{"compound": "HfTiCF2", "space_group": "P3m1, No. 156", "method": "r2SCAN+rVV10", "planar-surface α_s [%]": 45, "−ε_1/ε_2 at 633 nm": 0.00, "reflectance at 633 nm [%]": 59, "ΔR between polarizations at 633 nm [points]": 40}
{"compound": "CaIn7Ga", "space_group": "Fmm2", "method": "r2SCAN", "planar-surface α_s [%]": 14, "−ε_1/ε_2 at 633 nm": 1.86, "reflectance at 633 nm [%]": 85, "light transmittance τ_v of a layer of thickness 10 nm under daylight illumination [%]": 17, "ΔR between polarizations at 633 nm [points]": 6, "mean interband contribution to Im ε between 800 and 2500 nm": 79.3}